DFT results

Q: What does r2SCAN give for FrLi(NH2)2 (P6222)?
A: The hole eff. mass (ab plane) is 40 m₀ and the m*_h,∥c is 1.8 m₀.

Q: What does r²SCAN+D3(BJ)+SOC give for the (11-20) surface of SnGe3C2 (P3m1) (7.2 Å film) (remark: doubtful: it includes the strain energy of another functional's geometry)?
A: The surface formation energy is 1.14 J/m².

Q: What does r²SCAN+rVV10 give for monoclinic Ta₂PtSe₆ (C2/m) (remark: metallic, and in good metals electrons carry most of the heat)?
A: The Pugh's ratio B/G is 2.00, the longitudinal wave speed c_L is 2.88 km/s, the transverse sound velocity is 1.58 km/s, the Debye-averaged speed of sound is 1.76 km/s, the Θ_D is 186 K and the amorphous limit of the lattice thermal conductivity is 0.42 W/(m K).

Q: What does r2SCAN give for Sc3S4 (I4/mmm)?
A: The free-carrier plasma energy without interband screening is 3.62 eV, the minimum unscreened ħω_p over polarizations is 3.12 eV, the lowest-energy plasmon is 1.39 eV, the energy width of the transparent range above the plasmon is 0.03 eV, the α_s (opaque sample) is 66 % and the fraction of daylight transmitted by a 10-nm-thick film is 73 %.

Q: What does r2SCAN give for monoclinic Ag₂SnTeO₆ (C2/m)?
A: The V_zz(Ag) is -4.53 ×10²¹ V/m², the Ag quadrupolar asymmetry parameter η_Q is 0.45, the V_zz(Sn) is -0.71 ×10²¹ V/m², the Sn quadrupolar asymmetry parameter η_Q is 0.79, the V_zz(Te) is 1.26 ×10²¹ V/m² and the Te quadrupolar asymmetry parameter η_Q is 0.88.

Q: What does r2SCAN give for the (1 1 0) face of orthorhombic La₅RuSn₂ (Pbam) (half a layer of La termination above La)?
A: The vacuum work function is 2.53 eV.

Task: estimate the r2SCAN result for HfZr2AuN (P4/mmm).
Answer: Hf quadrupolar asymmetry parameter η_Q 0.00, V_zz(Zr) -13.8 ×10²¹ V/m² and Zr quadrupolar asymmetry parameter η_Q 0.07

Task: estimate the HSE06 result for monoclinic Ag₅GaTe₆ (C2/m).
Answer: theoretical band-gap energy (incl. SOC) 0.00 eV

Q: What does r2SCAN give for rhombohedral Zr₄Co₃Rh (R3̄m)?
A: The position of the reflectivity dip is 540 nm and the reflectance R(λ_dip) is 45 %.

Q: What does r2SCAN give for monoclinic Zr₃C₂O (C2/m)?
A: The free-carrier plasma energy without interband screening is 4.93 eV, the minimum unscreened ħω_p over polarizations is 4.58 eV, the lowest-energy plasmon is 16.46 eV, the plasmonic quality factor −ε_1/ε_2 at 633 nm is 0.68, the α_s (opaque sample) is 43 % and the fraction of daylight transmitted by a 10-nm-thick film is 59 %.

Q: What does HSE06 give for orthorhombic lanthanum yttrium oxide (Pnma)?
A: The V/N is 15.2 Å³/atom.

Task: estimate the HSE06 result for CoCu2In4 (R-3m).
Answer: density of states within about 0.2 eV of the Fermi energy 0.309 states/eV per atom, spin polarisation near the Fermi level 13.75 % and maximum site-projected spin moment 1.895 Bohr magnetons

Task: estimate the r2SCAN result for LiAgB2S4 (I-4) (+2.25% shear strain between [110] and [001]).
Answer: energy relative to the unstrained structure 1.111 meV per atom and shear stress 1.094 GPa

Q: What does r²SCAN+rVV10 give for I-42m Ag2ZnSnS4(001) on I4/mmm SrO2(001)?
A: The work of separation W_sep is 0.418 J/m², the shortest distance across the interface is 2.61 Å and the interface dipole potential step ΔV is 0.467 eV.

Task: estimate the r²SCAN+U result for MgNiPdO4 (Imma).
Answer: bulk modulus B_0 166 GPa

Task: estimate the r2SCAN result for orthorhombic CaHfZr₂N₄ (Imma).
Answer: lightness in the CIE L*a*b* color space 70, CIELAB a* (+ red, − green) 29, CIELAB b* 53 and C*_ab 61

Q: What does r²SCAN+U+rVV10 give for triclinic CoAuF₆ (P1̄)?
A: The E_hull is 14 meV per atom, the mass per unit volume is 5.89 g cm⁻³ and the ΔE_f with SOC is -1.624 eV/atom.

Task: estimate the r²SCAN+rVV10 result for monoclinic AgSnSbSe₃ (P2₁/m).
Answer: E_hull 73 meV per atom, cohesion energy 3.17 eV/atom, mass per unit volume 6.26 g cm⁻³ and ΔE_f with SOC -0.239 eV/atom

Task: estimate the r²SCAN+rVV10 result for orthorhombic Li₂Ca₃Cl₈ (Cmce).
Answer: V/N 25.2 Å³/atom

Task: estimate the AM05 result for orthorhombic MoPt₂ (Immm) (-3% uniaxial strain along [010]).
Answer: density of states within about 0.2 eV of the Fermi energy 0.593 states/eV per atom, avg. Fermi velocity v_F 5.272 10⁵ m/s, energy relative to the unstrained structure 12.00 meV per atom and σ (uniaxial, tension positive) -8.405 GPa

Q: What does r2SCAN give for orthorhombic WMoRu₃Rh₃ (Amm2)?
A: The total EPC strength λ is 0.306 and the electron mean free path at room temperature is 10.15 nm.

Q: What does r2SCAN give for the (0 1 0) face of monoclinic MgZn₇O₈ (Cm) (Zn₄O₄ termination above MgZn₃O₄, from the bulk band edges)?
A: The surface electron affinity χ is 4.78 eV.

Q: What does PET-OMat-S (machine-learned potential) give for tetragonal CaNiAsN (P4/nmm)?
A: The single-crystal elastic constant C44 is 57.48 GPa, the Hill-averaged Poisson ratio is 0.318, the longitudinal sound speed in the polycrystalline material is 5.681 km/s, the polycrystalline shear wave velocity is 2.932 km/s and the Debye temperature from elastic constants is 394.7 K.

Q: What does HSE06, with r²SCAN's spin-orbit correction and a shift set by hand give for monoclinic SbAsSe₃ (P2₁/c) (light: 638, lifetime: 1, gap: HSE06, bands: semilocal, electron mobility: 45, hole mobility: 70, shift: -0.06) (remark: with an input set by hand)?
A: The theoretical energy gap of the cell's light-absorbing material is 1.61 eV.